calcium scandate (Pnma) by r2SCAN → E_form -3.70 eV/atom
As3 Ba4 I3 Ra2 (P-1) by r2SCAN+SOC (remark: doubtful: it includes the strain energy of another functional's geometry) → E_form -1.77 eV/atom
Bi1 Rh1 Y1 (F-43m) by r2SCAN → E_form -0.84 eV/atom
Ba1 O12 P2 W2 (P21/c) by r2SCAN → E_form -2.55 eV/atom